DFT-r2SCAN run on Al₆AgLa₂Si₄ (space group R3̄m) finished: La-5d N(EF) per eV per La atom = 0.65, La-4f N(EF) per eV per La atom = 0.079, Ag-4d N(EF) per eV per Ag atom = 0.021, Al-3p N(EF) per eV per Al atom = 0.13, Si-3p N(EF) per eV per Si atom = 0.14
DFT-r2SCAN run on Ru₄VZr₅ (space group P4/mmm) finished: Zr-4d N(EF) per eV per Zr atom = 0.31, V-3d N(EF) per eV per V atom = 0.39, Ru-4d N(EF) per eV per Ru atom = 0.18
DFT-PBEsol run on palmierite-type Mo₂PbK₂O₈ finished: calculated smallest direct gap = 3.270 eV
DFT-r2SCAN run on BaRu2Ge2 (space group Fddd) finished: Ba 5p orbital occupancy per atom = 6.0, occupied Ba 5p band centre relative to EF = -13.34 eV, Ru 4d orbital occupancy per atom = 7.6, occupied Ru 4d band centre relative to EF = -2.04 eV, Ge 4s orbital occupancy per atom = 1.4, occupied Ge 4s band centre relative to EF = -8.77 eV
DFT-r2SCAN run on Pt₃CrY₂Si₄ (space group P4̄m2), neutral platinum-on-silicon antisite (site 1 of 3), 30-atom cell finished: mean radial shift ⟨Δr⟩ of the defect's first neighbours (negative if inward) = 0.208 Å, maximum change in position of a host atom = 0.215 Å
r2SCAN+U run on VCrCa₂O₇ (space group Cm) finished: ⟨q_Bader⟩(Ca) = 1.65 e, ⟨q_Bader⟩(Cr) = 2.15 e, ⟨q_Bader⟩(V) = 2.30 e, ⟨q_Bader⟩(O) = -1.11 e
DFT-r2SCAN run on Y₆C₂N (space group C2/m), (401̄) facet finished: E_vac − EF = 3.21 eV
DFT-r2SCAN run on Sr₃Cu₃P₄O₁₆ (space group P2₁/c) finished: elastic constant C11 = 118 GPa, elastic constant C12 = 36.0 GPa, elastic constant C13 = 59.4 GPa, elastic constant C22 = 105 GPa, elastic constant C23 = 42.5 GPa, elastic constant C33 = 171 GPa
r2SCAN with spin–orbit coupling run on Bi₂Te₃ (space group P3̄m1), electrons (remark: The undoped crystal's own electrons and holes change the coefficient by 10 μV/K or more up to 10¹⁸ per cm³ at 300 K, up to 10¹⁹ at 600 K and up to 10²⁰ at 900 K, and the second set's often at heavier doping and lower temperature too. Those values hang on the gap, and on giving electrons and holes the same relaxation time. r2SCAN usually makes a gap too narrow. HSE06 gives these bands a gap of 0.11 eV) finished: thermopower at 900 K for a doping level of 1e+19 cm⁻³ = -45 μV K⁻¹, thermopower at 900 K for a doping level of 1e+20 cm⁻³ = -88 μV K⁻¹
r2SCAN+rVV10 run on BiCa₃P (space group P4/mbm) finished: elastic constant C11 = 68.7 GPa, elastic constant C12 = 31.1 GPa, elastic constant C13 = 16.7 GPa, elastic constant C33 = 113 GPa, elastic constant C44 = 24.6 GPa, elastic constant C66 = 30.4 GPa
DFT-r2SCAN run on MoZn₄N₄ (space group P1) finished: net magnetization = 0.00 Bohr magnetons per atom
DFT-r2SCAN run on Sn₂Pd₂Mg (space group Pmmn) finished: Re(ε) at 633 nm = -8.6, Im(ε) at 633 nm = 18